Computed values

According to DFT-r2SCAN, LiAg2NpS4 (P2/m, No. 10) has a magnitude of the spin contribution to the neptunium magnetic moment in the presence of SOC of 2.34 Bohr magnetons. According to DFT-r2SCAN, Pd2Pt3Ag (P4/mmm, No. 123) has a magnitude of the spin contribution to the palladium magnetic moment in the presence of SOC of 0.17 Bohr magnetons and a net spin moment with SOC of 0.75 μB per formula unit.